{"compound": "VFeRuIr", "space_group": "Pmmm", "method": "DFT (r2SCAN)", "modulus of the Fe atomic spin moment with SO coupling [μB]": 2.89}
{"compound": "orthorhombic Cm4O3Br4", "space_group": "No. 25", "method": "r2SCAN+rVV10", "Cm spin moment magnitude (with SOC) [μB]": 6.15}
{"compound": "monoclinic Ac2ZnMnO6", "space_group": "No. 12", "method": "r2SCAN+U", "modulus of the Mn atomic spin moment with SO coupling [μB]": 2.62}
{"compound": "cubic Cu6VWSe8", "space_group": "No. 216", "method": "DFT (r2SCAN)", "modulus of the V atomic spin moment with SO coupling [μB]": 0.96, "net spin moment μ_S from a spin-orbit calculation [μB per formula unit]": 0.99}
{"compound": "orthorhombic NiRu2Pt", "space_group": "No. 25", "method": "DFT (r2SCAN)", "modulus of the Ni atomic spin moment with SO coupling [μB]": 0.36}
{"compound": "orthorhombic Cr2CoIr", "space_group": "No. 25", "method": "DFT (r2SCAN)", "modulus of the Co atomic spin moment with SO coupling [μB]": 1.31}
{"compound": "rhombohedral ScPuO4", "space_group": "No. 166", "method": "r2SCAN+U", "modulus of the Pu atomic spin moment with SO coupling [μB]": 2.71, "net spin moment μ_S from a spin-orbit calculation [μB per formula unit]": 2.90}
{"compound": "triclinic Fr8CmO6", "space_group": "No. 2", "method": "r2SCAN+rVV10", "Cm spin moment magnitude (with SOC) [μB]": 5.36, "net spin moment μ_S from a spin-orbit calculation [μB per formula unit]": 5.83}